HSE06 gives magnesium molybdenum oxide (MgMo₂O₄) (No. 227) (9 GPa) a lowest zone-center optical phonon frequency (negative if imaginary) of -729.0 cm⁻¹. r2SCAN gives Fr4KF5 (I4/m) an electric field gradient (EFG) Vzz at francium nuclei of 12.2 ×10²¹ V/m², a francium electric field gradient (EFG) asymmetry parameter of 0.50, an electric field gradient (EFG) Vzz at potassium nuclei of 2.41 ×10²¹ V/m², a potassium electric field gradient (EFG) asymmetry parameter of 0.00, a modulus of the potassium nuclear quadrupole coupling e²Qq/h of 3.51 MHz and a position of the highest-frequency peak in the potassium NQR spectrum of 1.76 MHz. GAM predicts that TiNi₅Cu₂ intermetallic (No. 139) ((001)-plane biaxial strain: +0.8%) has a ΔE vs. the undeformed cell of 0.145 meV per atom and an average in-plane stress (tensile positive) of 0.913 GPa. r2SCAN predicts that copper titanium molybdenum selenide (Cu₆TiMoSe₈) (No. 111) has a bulk modulus divided by modulus of rigidity of 1.62, a longitudinal wave speed cL of 3.59 km s⁻¹, a transverse wave speed cT of 2.09 km s⁻¹, a mean acoustic wave velocity of 2.32 km s⁻¹, a θD of 246 K and a theoretical minimum κL of 0.55 W m⁻¹ K⁻¹. r2SCAN predicts that GdZnSbO (P4/nmm) has a mean Bader charge on gadolinium atoms of 2.03 e, a mean Bader charge on zinc atoms of 0.35 e, a mean Bader charge on antimony atoms of -0.99 e and a mean Bader charge on oxygen atoms of -1.39 e. r2SCAN gives Pt₂Ag₃Au₂ intermetallic (No. 12) a mean Bader charge on platinum atoms of -0.24 e, a mean Bader charge on silver atoms of 0.25 e and a mean Bader charge on gold atoms of -0.14 e. r2SCAN predicts that RuCuAl2 (P4/mmm) has an absorption cross section per unit volume of a small sphere in water from 400 to 700 nm of 24 μm²/μm³ and an absorption cross section per unit volume of a small sphere in water from 700 to 1350 nm of 6.9 μm²/μm³. HSE06 predicts that a Zr atom occupying a Nb site (Zr_Nb) in a-Nb₂O₅ (mean of the individual site values) (remark: this method failed its lab check; a learned potential made the glass; the carrier often lies away from the defect) has a trap level Et − Ev (2−/−) of 3.93 eV and a trap depth Ec − Et (2−/−) of 0.38 eV. r2SCAN predicts that the (1 1 1̄) surface plane of GeSi₂S₆ (No. 15) (S-terminated, with S and SiS beneath) has an outward displacement of the outermost S atoms relative to the slab centre of -0.18 Å. PBEsol+DMFT predicts that a Ru atom occupying an Au lattice site (Ru_Au) in δ-SnAu (on 1 of 16 sublattice sites) has a maximum PM-phase persistent d-shell moment of 0.138 μ_B and a largest instantaneous d-electron local moment of 1.415 μ_B. r2SCAN predicts that the (0 1 0) surface plane of UPb₂TeO₈ (No. 14) (O-terminated, with Pb beneath, from the bulk band edges) has a surface ionization potential of 6.60 eV. r2SCAN+rVV10 gives K2PdWS4 (Fddd) an energy above the ground-state hull of 40 meV per atom, an atomization energy per atom of 4.36 eV/atom, a calculated density of 4.05 g/cm^3 and a SOC-corrected formation energy of -0.973 eV/atom. r2SCAN+rVV10 with HSE06 band edges predicts that Na₃As(0001) with an YB₂(101̄1) overlayer (remark: this method failed a lab check: a barrier's change between two metals on one substrate) has an Ec − EF at the interface of -0.454 eV and an EF − Ev at the interface of 1.17 eV. r2SCAN+rVV10 with HSE06 band edges predicts that BeO(101̄0) covered by In₆S₇(001) has a valence band lineup (In₆S₇ measured from BeO) of 2.76 eV and a conduction band lineup (In₆S₇ measured from BeO) of -6.13 eV. r2SCAN+rVV10 with HSE06 band edges predicts that BaH₂(001) covered by InSe(0001) [P6₃/mmc] has a valence band lineup (InSe measured from BaH₂) of -0.520 eV and a conduction band lineup (InSe measured from BaH₂) of -3.28 eV. r2SCAN+rVV10 gives sodium zinc antimonide (NaZnSb₂) (No. 59) a calculated density of 5.28 g/cm^3, an energy relative to competing phases of 74 meV per atom, an atomization energy per atom of 2.33 eV/atom and a density of states at the Fermi level of 0.25 per eV per atom. r2SCAN gives ZrTiCS (P-6m2) a real permittivity ε′ at 633 nm of 1.2 and an imaginary part of the dielectric function at 633 nm of 12. r2SCAN predicts that Ti₅ON₄ (No. 71) (wavelength: 633, thickness: 10) has a lowest principal plasma energy of 6.67 eV, a plasma frequency anisotropy ωp,mid/ωp,max along the principal axes of 0.91, an optical reflectivity at a wavelength of 633 nm of 83 %, a LSPR quality factor −ε′/ε″ (λ = 633 nm) of 2.70, a CIE L* of 89 and an a* of -1. r2SCAN+rVV10 predicts that NbCl₅ (niobium pentachloride) (No. 14) has a me* at 3° from the (100) plane normal of 16 m0 and an electron effective mass along [010] of 24 m0. r2SCAN gives Ba₃Pd₂Ga₉ intermetallic (No. 71) a product of resistivity and electron mean free path along the least favourable axis of 27.8 ×10⁻¹⁶ Ω m². r2SCAN gives MgAgGa₃ intermetallic (No. 11) a real permittivity ε′ at 633 nm of -23 and an imaginary part of the dielectric function at 633 nm of 30. r2SCAN+rVV10 predicts that GaInPtCa₂As₃ (No. 156) has a cell volume per atom of 23.1 Å^3/atom. r2SCAN gives rhodium palladium indium boride (Rh₂PdInB) (No. 123) a reflection dip wavelength λ_dip of 560 nm and a R at the reflectance dip of 53 %. r2SCAN+U predicts that calcium zinc cobalt fluoride (CaZnCo₂F₈) (No. 65) has a phonon free energy Fph(50 K) of 47 meV per atom, a phonon free energy Fph(100 K) of 45 meV per atom, a phonon free energy Fph(200 K) of 33 meV per atom, a phonon free energy Fph(298 K) of 11 meV per atom, a phonon free energy Fph(600 K) of -96 meV per atom and a phonon free energy Fph(1000 K) of -295 meV per atom. DD-RSH-CAM gives interstitial H (Hᵢ) in scheelite-type scandium vanadate (No. 88) a trap level Et − Ev (0/+) of 2.35 eV and a trap depth Ec − Et (0/+) of 2.56 eV. r2SCAN with spin–orbit coupling predicts that Ag₃SbO₄ (No. 91) has a SOC-induced valence-band spin splitting of 15 meV, a valence-band spin-splitting strength αv of 0.13 eV Å and a conduction-band spin splitting Δc of 0.00 meV. r2SCAN+U predicts that V(CO3)2 (P21/c) has a constant-volume specific heat capacity at 298 K of 0.762 J/g·K. PBEsol predicts that Fe₃B (triiron boride) (No. 121) ((100)-plane biaxial strain: -2.4%) has a c of 4.045 Å, a calculated density of 8.259 g/cm^3, a mean nearest-neighbour (NN) spacing of 2.091 Å, a minimum distance from Fe to its nearest neighbors of 2.079 Å, a d_max from Fe to its first coordination shell of 2.812 Å and an ε⊥ (normal to the (100) plane) of 2.268 %. As measured, unstrained Fe3B (tetragonal, I-4) has a density of 7.3 g/cm³ (theoretical density). r2SCAN gives hexagonal ZrP (P63/mmc) an average QTAIM atomic volume of Zr of 13.6 Å³ and an average QTAIM atomic volume of P of 23.8 Å³. HSE06 with spin–orbit coupling gives CB electrons in Al₂AsP (No. 115) a Seebeck coefficient at 600 K and a carrier concentration of 1e+18 cm⁻³ of -443 uV/K, a Seebeck coefficient at 600 K and a carrier concentration of 1e+19 cm⁻³ of -252 uV/K and a Seebeck coefficient at 600 K and a carrier concentration of 1e+20 cm⁻³ of -113 uV/K. HSE06 gives Zr4Fe2Pt2SbAs3 (C2) a mean bond length at the Sb site for 10-fold coordination of 2.875 Å and a mean bond length at the As site for 10-fold coordination of 2.847 Å. r2SCAN gives lanthanum molybdenum carbide (La₂Mo₂C₃) (No. 12) (+3% biaxial strain parallel to (100), zero out-of-plane strain) (remark: doubtful: the average over energy may be far from the value at the Fermi level itself, and can even change the other way) a near-Fermi-level density of states (DOS, window half-width ≈ 0.2 eV) of 0.428 states/eV per atom.